First-principles data

Compound; Symmetry; Functional; Weight fraction released as H2 in the first step [%]
Sc3PdH4; P4/mmm; DFT (r2SCAN); 0.82